DFT results

We ran r²SCAN on CuRhTa (Imm2, No. 44) and found that its free-carrier plasma energy without interband screening is 4.86 eV, its minimum unscreened ħω_p over polarizations is 3.38 eV, its lowest plasmon frequency is 12.60 eV, its fraction of incident sunlight absorbed by an opaque specimen is 46 %, its daylight transmittance of a 10 nm film is 21 % and its spectral extent of optical hyperbolicity is 0.00 eV.

We ran r²SCAN on Sc<sub>6</sub>PdS<sub>4</sub> (Cmcm, No. 63) and found that its free-carrier plasma energy without interband screening is 2.51 eV, its minimum unscreened ħω_p over polarizations is 1.89 eV, its lowest plasmon frequency is 12.42 eV, its Q<sub>LSP</sub> (−ε′/ε″) at 633 nm is 0.51, its fraction of incident sunlight absorbed by an opaque specimen is 44 % and its daylight transmittance of a 10 nm film is 48 %.

We ran r²SCAN on Sn<sub>2</sub>Ga<sub>3</sub>RhScY<sub>2</sub> (Amm2, No. 38) and found that its free-carrier plasma energy without interband screening is 2.97 eV, its minimum unscreened ħω_p over polarizations is 2.87 eV, its lowest plasmon frequency is 14.40 eV, its fraction of incident sunlight absorbed by an opaque specimen is 48 %, its daylight transmittance of a 10 nm film is 18 % and its spectral extent of optical hyperbolicity is 0.00 eV.

We ran r²SCAN+rVV10 on SrMgN (Cmcm) and found that its free-carrier plasma energy without interband screening is 3.03 eV, its minimum unscreened ħω_p over polarizations is 0.82 eV, its lowest plasmon frequency is 1.69 eV, its interband transition threshold is 1.34 eV, its extent of the optically clear region above the plasmon energy is 0.41 eV and its fraction of incident sunlight absorbed by an opaque specimen is 60 %.

When Rh<sub>2</sub>PrSi<sub>2</sub> (I4/mmm, No. 139) is calculated with r²SCAN, the free-carrier plasma energy without interband screening is 4.25 eV, the minimum unscreened ħω_p over polarizations is 3.65 eV, the lowest plasmon frequency is 2.55 eV, the extent of the optically clear region above the plasmon energy is 0.00 eV, the Q<sub>LSP</sub> (−ε′/ε″) at 633 nm is 0.14 and the fraction of incident sunlight absorbed by an opaque specimen is 44 %.

When Au<sub>6</sub>Mg<sub>3</sub>Sr<sub>2</sub> (R-3c, No. 167) is calculated with r²SCAN, the free-carrier plasma energy without interband screening is 3.76 eV, the minimum unscreened ħω_p over polarizations is 3.63 eV, the Q<sub>LSP</sub> (−ε′/ε″) at 633 nm is 0.63, the fraction of incident sunlight absorbed by an opaque specimen is 32 %, the daylight transmittance of a 10 nm film is 29 % and the spectral extent of optical hyperbolicity is 0.00 eV.

When Pd4Pt4Bi (I4/mmm) is calculated with r²SCAN, the free-carrier plasma energy without interband screening is 4.81 eV, the minimum unscreened ħω_p over polarizations is 4.62 eV, the lowest plasmon frequency is 21.93 eV, the Q<sub>LSP</sub> (−ε′/ε″) at 633 nm is 0.63, the fraction of incident sunlight absorbed by an opaque specimen is 29 % and the daylight transmittance of a 10 nm film is 19 %.

When BiSnZn<sub>2</sub>Ba (P4/nmm, No. 129) is calculated with r²SCAN+rVV10, the free-carrier plasma energy without interband screening is 4.54 eV, the minimum unscreened ħω_p over polarizations is 1.34 eV, the lowest plasmon frequency is 11.35 eV, the fraction of incident sunlight absorbed by an opaque specimen is 43 %, the daylight transmittance of a 10 nm film is 17 % and the spectral extent of optical hyperbolicity is 0.26 eV.

We ran r²SCAN on Zr<sub>3</sub>HfSi<sub>2</sub> (Fmm2, No. 42) and found that its free-carrier plasma energy without interband screening is 3.52 eV, its minimum unscreened ħω_p over polarizations is 2.74 eV, its lowest plasmon frequency is 17.98 eV, its fraction of incident sunlight absorbed by an opaque specimen is 45 %, its daylight transmittance of a 10 nm film is 25 % and its spectral extent of optical hyperbolicity is 0.00 eV.

When Au<sub>2</sub>ThSi<sub>2</sub> (I4/mmm, No. 139) is calculated with r²SCAN, the free-carrier plasma energy without interband screening is 4.26 eV, the minimum unscreened ħω_p over polarizations is 3.57 eV, the lowest plasmon frequency is 13.91 eV, the fraction of incident sunlight absorbed by an opaque specimen is 44 %, the daylight transmittance of a 10 nm film is 18 % and the spectral extent of optical hyperbolicity is 0.00 eV.

We ran r²SCAN on Ag<sub>5</sub>Mg<sub>7</sub>Y (Imm2, No. 44) and found that its free-carrier plasma energy without interband screening is 4.35 eV, its minimum unscreened ħω_p over polarizations is 4.27 eV, its lowest plasmon frequency is 9.27 eV, its Q<sub>LSP</sub> (−ε′/ε″) at 633 nm is 1.5, its fraction of incident sunlight absorbed by an opaque specimen is 23 % and its daylight transmittance of a 10 nm film is 39 %.

We ran r²SCAN on CuLaBN (P4/nmm, No. 129) and found that its free-carrier plasma energy without interband screening is 5.09 eV, its minimum unscreened ħω_p over polarizations is 4.03 eV, its lowest plasmon frequency is 2.36 eV, its extent of the optically clear region above the plasmon energy is 0.00 eV, its Q<sub>LSP</sub> (−ε′/ε″) at 633 nm is 0.81 and its fraction of incident sunlight absorbed by an opaque specimen is 42 %.

We ran r²SCAN on SnPdNb<sub>2</sub> (Immm, No. 71) and found that its free-carrier plasma energy without interband screening is 5.27 eV, its minimum unscreened ħω_p over polarizations is 3.39 eV, its lowest plasmon frequency is 19.83 eV, its fraction of incident sunlight absorbed by an opaque specimen is 40 %, its daylight transmittance of a 10 nm film is 20 % and its spectral extent of optical hyperbolicity is 0.00 eV.

When InPd<sub>5</sub>Ca<sub>6</sub> (Immm, No. 71) is calculated with r²SCAN, the free-carrier plasma energy without interband screening is 4.18 eV, the minimum unscreened ħω_p over polarizations is 4.02 eV, the lowest plasmon frequency is 10.08 eV, the Q<sub>LSP</sub> (−ε′/ε″) at 633 nm is 1.4, the fraction of incident sunlight absorbed by an opaque specimen is 30 % and the daylight transmittance of a 10 nm film is 48 %.

When Ni<sub>2</sub>YLaP<sub>2</sub> (P-3m1, No. 164) is calculated with r²SCAN, the free-carrier plasma energy without interband screening is 3.32 eV, the minimum unscreened ħω_p over polarizations is 1.88 eV, the lowest plasmon frequency is 15.01 eV, the fraction of incident sunlight absorbed by an opaque specimen is 54 %, the daylight transmittance of a 10 nm film is 38 % and the spectral extent of optical hyperbolicity is 0.23 eV.

When Al<sub>9</sub>Nb<sub>3</sub>Ti<sub>4</sub> (P4/mmm, No. 123) is calculated with r²SCAN, the free-carrier plasma energy without interband screening is 3.16 eV, the minimum unscreened ħω_p over polarizations is 3.07 eV, the lowest plasmon frequency is 17.11 eV, the Q<sub>LSP</sub> (−ε′/ε″) at 633 nm is 0.10, the fraction of incident sunlight absorbed by an opaque specimen is 39 % and the daylight transmittance of a 10 nm film is 23 %.

We ran r²SCAN on InAg<sub>2</sub>Sc<sub>3</sub> (P4/mmm, No. 123) and found that its free-carrier plasma energy without interband screening is 4.07 eV, its minimum unscreened ħω_p over polarizations is 3.55 eV, its lowest plasmon frequency is 11.81 eV, its Q<sub>LSP</sub> (−ε′/ε″) at 633 nm is 0.12, its fraction of incident sunlight absorbed by an opaque specimen is 47 % and its daylight transmittance of a 10 nm film is 36 %.

When ZnPd<sub>4</sub>Ti<sub>2</sub>Mg (R-3m, No. 166) is calculated with r²SCAN, the free-carrier plasma energy without interband screening is 4.44 eV, the lowest plasmon frequency is 11.64 eV, the Q<sub>LSP</sub> (−ε′/ε″) at 633 nm is 0.19, the fraction of incident sunlight absorbed by an opaque specimen is 42 %, the daylight transmittance of a 10 nm film is 30 % and the spectral extent of optical hyperbolicity is 0.00 eV.

When Al<sub>6</sub>Pt<sub>4</sub>Ca (P-6m2, No. 187) is calculated with r²SCAN, the free-carrier plasma energy without interband screening is 5.02 eV, the minimum unscreened ħω_p over polarizations is 3.99 eV, the lowest plasmon frequency is 17.66 eV, the Q<sub>LSP</sub> (−ε′/ε″) at 633 nm is 0.95, the fraction of incident sunlight absorbed by an opaque specimen is 32 % and the daylight transmittance of a 10 nm film is 38 %.

We ran r²SCAN on Zn<sub>15</sub>Au<sub>2</sub>Ba<sub>2</sub> (R-3m, No. 166) and found that its free-carrier plasma energy without interband screening is 4.19 eV, its minimum unscreened ħω_p over polarizations is 3.82 eV, its lowest plasmon frequency is 11.18 eV, its Q<sub>LSP</sub> (−ε′/ε″) at 633 nm is 0.51, its fraction of incident sunlight absorbed by an opaque specimen is 27 % and its daylight transmittance of a 10 nm film is 17 %.

We ran r²SCAN on LaTa2Ni9 (R-3m) and found that its free-carrier plasma energy without interband screening is 2.56 eV, its minimum unscreened ħω_p over polarizations is 2.41 eV, its lowest plasmon frequency is 14.03 eV, its Q<sub>LSP</sub> (−ε′/ε″) at 633 nm is 0.39, its fraction of incident sunlight absorbed by an opaque specimen is 32 % and its daylight transmittance of a 10 nm film is 16 %.

When Ga<sub>3</sub>Mg<sub>9</sub>Sr (C2/m, No. 12) is calculated with r²SCAN, the free-carrier plasma energy without interband screening is 5.09 eV, the minimum unscreened ħω_p over polarizations is 4.28 eV, the lowest plasmon frequency is 11.60 eV, the Q<sub>LSP</sub> (−ε′/ε″) at 633 nm is 1.1, the fraction of incident sunlight absorbed by an opaque specimen is 21 % and the daylight transmittance of a 10 nm film is 19 %.

When ZnPtSr<sub>2</sub> (Amm2, No. 38) is calculated with r²SCAN, the free-carrier plasma energy without interband screening is 3.77 eV, the minimum unscreened ħω_p over polarizations is 2.99 eV, the lowest plasmon frequency is 6.76 eV, the Q<sub>LSP</sub> (−ε′/ε″) at 633 nm is 0.22, the fraction of incident sunlight absorbed by an opaque specimen is 44 % and the daylight transmittance of a 10 nm film is 40 %.

We ran r²SCAN on In<sub>3</sub>TiHf<sub>4</sub> (P4/mmm, No. 123) and found that its free-carrier plasma energy without interband screening is 3.93 eV, its minimum unscreened ħω_p over polarizations is 2.29 eV, its lowest plasmon frequency is 14.35 eV, its fraction of incident sunlight absorbed by an opaque specimen is 45 %, its daylight transmittance of a 10 nm film is 25 % and its spectral extent of optical hyperbolicity is 0.00 eV.